- K2HgCl4 (C2/m): HSE06 cell volume V (Z = 2) 423.1 Å³, volume per atom 30.22 Å³
- CsRb3Gd4S8 (R-3m): PBEsol volume of the unit cell (hexagonal axes) 1319 Å³, number of formula units Z 3
- Rh2RuAl4 (R3m): PBEsol volume of the unit cell (hexagonal axes, 21 atoms) 301.0 Å³, volume per atom 14.33 Å³
- HfPtAg (I4mm): HSE06 cell volume 106.8 Å³, number of atoms in the cell 6, volume per atom 17.80 Å³
- scandium monoantimonide (P6_3/mmc): PBEsol volume of the unit cell (Z = 4) 197.8 Å³
- Cu3Ag3Sn2Bi2 (Pm): HSE06 cell volume V (10 atoms) 202.9 Å³
- Cu14MgHg6In13BS35 (P1): r2SCANh volume of the conventional unit cell 1508 Å³, number of atoms in the cell 70, volume per atom 21.55 Å³
- In3GaN4 (P3m1): PBEsol unit cell volume (8 atoms) 115.7 Å³, volume per atom 14.46 Å³
- boron monosulfide (P-3m1): r2SCAN+D3(BJ) unit cell volume 55.12 Å³, number of formula units Z 2, volume per atom 13.78 Å³
- PbFe4O2F10 (Amm2): r2SCAN+U cell volume V 476.0 Å³, number of formula units Z 2, volume per atom 14.00 Å³
- CaBe2N2 (I4/mcm): r2SCAN+rVV10 cell volume V 207.6 Å³, number of formula units Z 4, volume per atom 10.38 Å³
- tin(IV) oxide (P6_222): PBEsol unit cell volume (Z = 3) 203.6 Å³, volume per atom 22.62 Å³
- ScVAu4 (P4/mmm): PET-OMat-S (machine-learned potential) cell volume V 106.2 Å³, number of atoms in the cell 6
- Pb2CaNSb (P4/mmm): PBEsol volume of the unit cell (5 atoms) 119.9 Å³
- Na2CrH2F8 (C2/m): r2SCAN+U unit-cell volume 281.3 Å³, number of atoms in the cell 26, volume per atom 10.82 Å³
- SrZrB4C4 (P4/m): PBEsol volume of the conventional unit cell 99.89 Å³, number of atoms in the cell 10, volume per atom 9.989 Å³